* Li₂BH₆N in #148: r2SCAN meta-GGA electron polaron coupling constant α 3.15, polaron binding energy E_pol (electron) 195 meV, m*_pol (electron) 1.6 m0, effective LO phonon energy ħω_LO 59 meV
* Al₃Ni₉C in #123: r2SCAN meta-GGA main component V_zz of the EFG tensor at C 0.25 ×10²¹ V/m², (V_xx − V_yy)/V_zz at the C site 0.00
* infinite-layer NiLaO₂: r2SCAN+U volume per atom 13.2 A^3/atom
* Y5ScN6 in C2/m: r2SCAN meta-GGA C44 129 GPa, C55 129 GPa, C66 131 GPa, C15 4.4 GPa, C25 -5.3 GPa, C35 0.1 GPa
* YRhGe in Pnma, (100) surface, ending in 2 Y over Rh: r2SCAN meta-GGA WF 3.14 eV
* Ag₆Ge₄Si₆P₁₂S in #217, temperature: 300: Boltzmann equation in r2SCAN directionally averaged lattice thermal conductivity κ_L at room temperature from the r2SCAN phonon BTE 0.51 W/m-K, lattice contribution to the thermal conductivity along the least conducting axis at room temperature, calculated by solving the BTE with the r²SCAN functional 0.51 W/m-K, κ_L,max/κ_L,min at room temperature (r2SCAN, BTE) 1.00, ⟨Γ/ω⟩ (phonon BTE, r2SCAN, 300 K) 6.70 %, off-diagonal share of the lattice thermal conductivity at room temperature from r2SCAN Boltzmann transport 44.51 %
* YHPo in #187: HSE06 hybrid DFT theoretical smallest valence-to-conduction band separation at the same k-point 2.17 eV, theoretical fundamental gap including spin–orbit effects 1.49 eV, theoretical smallest direct gap including spin–orbit coupling (SOC) 1.58 eV
* distorted perovskite calcium hafnium sulfide, at 300 K: r2SCAN meta-GGA ω at 50% κ_ph accumulation 44 cm^-1, ω at 90% κ_ph accumulation 130 cm^-1
* Rb6InAs3 in P21/m: r2SCAN+rVV10 main component V_zz of the EFG tensor at In 23.8 ×10²¹ V/m², (V_xx − V_yy)/V_zz at the In site 0.16, abs(C_Q) for In 444 MHz, highest NQR transition frequency for In 73.8 MHz
* Ag₂F₅ in #2, Ag-site Hg (site 3 of 4), 1 in 8: r2SCAN meta-GGA average DOS within approximately ±0.4 eV of the Fermi level 0.218 states/eV per atom
* SnInMg₄ in #123: r2SCAN meta-GGA modulus of rigidity (G) 25.7 GPa, elastic modulus 64.1 GPa, negative ratio of transverse to axial strain 0.25, calculated density 3.53 g cm⁻³, incompressibility K 42.4 GPa, A^U 0.24
* Bi₂BaO₅ in #63, (010) surface plane, terminated by 2 O, with Ba beneath: r2SCAN meta-GGA WF 4.65 eV